## Cr (Pm-3n)
MEAM (force field) results
unit-cell volume: 100.0 Å³
number of atoms in the cell: 8

## MgZnSeS (Pna21, No. 33)
PBEsol results
cell volume (16 atoms): 359.9 Å³

## TaO2Cl (P4/mmm, No. 123)
r2SCAN+rVV10 results
unit-cell volume: 317.6 Å³
number of formula units Z: 4
volume per atom: 19.85 Å³

## Pt3Se4Te2 (P3m1, No. 156)
LDA results
unit cell volume: 184.7 Å³
number of formula units Z: 1
volume per atom: 20.52 Å³

## Bi2As2Se3Te3 (Cm, No. 8)
PBE+D3(BJ) results
unit cell volume: 550.0 Å³
number of formula units Z: 2

## RhAl (P3m1, No. 156)
r²SCAN results
unit cell volume (Z = 2): 57.49 Å³
volume per atom: 14.37 Å³

## CdAg5 (F-43m, No. 216)
HISS results
conventional cell volume (24 atoms): 469.0 Å³
volume per atom: 19.54 Å³

## AlSe (P63/mmc, No. 194)
r2SCAN+rVV10 results
unit cell volume: 200.3 Å³
number of formula units Z: 4
volume per atom: 25.04 Å³

## InPO4·H2O (P-1, No. 2)
PBE results
unit cell volume: 194.4 Å³
number of formula units Z: 2

## Hf2CoCu3Al2 (P3m1, No. 156)
r²SCAN results
unit-cell volume (Z = 1): 118.6 Å³

## B4PNSb2 (R3m, No. 160)
HSE06 results
unit cell volume (hexagonal axes): 321.4 Å³
number of formula units Z: 3

## Mo4BSi (P4/mcc, No. 124)
r²SCAN results
volume of the unit cell (Z = 2): 159.1 Å³

## Zn2SnGeO6 (R3)
MACE-MPA-0+D3(BJ) (machine-learned potential) results
cell volume (hexagonal axes, 30 atoms): 318.4 Å³

## Li2AgBiCl6 (R3, No. 146)
PBEsol results
volume of the unit cell (hexagonal axes): 673.9 Å³
number of atoms in the cell: 30

## Fe4Pt3Ni (I4/mmm)
PBEsol results
cell volume: 204.9 Å³
number of atoms in the cell: 16

## LiNb3O8 (C2/c)
r2SCAN+D3(BJ) results
cell volume V: 544.0 Å³
number of atoms in the cell: 48

## In2O3 (Pbcn, No. 60)
r2SCANh results
volume of the conventional unit cell (20 atoms): 244.2 Å³
volume per atom: 12.21 Å³

## Na3TiCl6 (Pmma, No. 51)
r²SCAN results
unit-cell volume (20 atoms): 481.4 Å³

## MgAu5Zn6 (Immm, No. 71)
r²SCAN results
cell volume V (Z = 2): 379.0 Å³

## Ta3SbO9 (P21/m)
HSE06 results
unit-cell volume: 361.1 Å³
number of formula units Z: 2

## ZnAlAsSe (R3m, No. 160)
HSE06 results
volume of the unit cell (hexagonal axes, Z = 3): 276.1 Å³
volume per atom: 23.01 Å³

## Sb2TeSe (R-3m, No. 166)
optB88-vdW results
remark: doubtful: it relaxed to a cell whose proportions differ from the given one's by over 8%
unit cell volume (hexagonal axes): 364.2 Å³
number of atoms in the cell: 12

## BaLaMn2S5 (P4/mmm, No. 123)
r²SCAN results
unit cell volume (9 atoms): 207.2 Å³

## Hf2CSe MAX phase
r2SCAN+rVV10 results
cell volume V: 125.7 Å³
number of atoms in the cell: 8

## MgYAu2Ga2 (P-3m1, No. 164)
r²SCAN results
volume of the conventional unit cell (6 atoms): 115.7 Å³
volume per atom: 19.29 Å³

## K2Mn3S4 (P2/c, No. 13)
r²SCAN results
unit cell volume (18 atoms): 422.1 Å³
volume per atom: 23.45 Å³

## Hf4TiSi5 (Immm, No. 71)
PBEsol results
volume of the unit cell: 363.9 Å³
number of atoms in the cell: 20

## Nb5Ge3 (I4/mcm, No. 140)
r2SCAN0 results
volume of the conventional unit cell: 524.8 Å³
number of formula units Z: 4

## AlPb (P4/mmm, No. 123)
r2SCAN+rVV10 results
cell volume V (2 atoms): 48.86 Å³
volume per atom: 24.43 Å³

## CdTa2O6 (C2/m, No. 12)
r²SCAN results
cell volume V: 241.8 Å³
number of formula units Z: 2

## L12 TiIr3
r²SCAN results
volume of the conventional unit cell (4 atoms): 57.10 Å³

## rhombohedral Ba2BiSbO6
r²SCAN results
volume of the conventional unit cell (hexagonal axes, Z = 3): 471.9 Å³
volume per atom: 15.73 Å³